- hexagonal trititanium aluminide (Ti3Al) (space group No. 194): PBEsol lowest Γ-point phonon frequency excluding acoustic modes (imaginary reported as negative) 143.5 1/cm, mean linear thermal expansivity at 300 K 7.960 ×10⁻⁶ K⁻¹, basal-plane linear expansion coefficient α_⊥ at 300 K 7.776 ×10⁻⁶ K⁻¹, linear thermal expansion coefficient parallel to the c axis at 300 K 8.329 ×10⁻⁶ K⁻¹, average Grüneisen parameter at 300 K 1.254, heat capacity C_p at 300 K 90.60 J/(mol K); vs observed: linear thermal expansion coefficient 12 10⁻⁶/K (D0_19), linear thermal expansion coefficient 12 10⁻⁶/K (296 to 1273 K)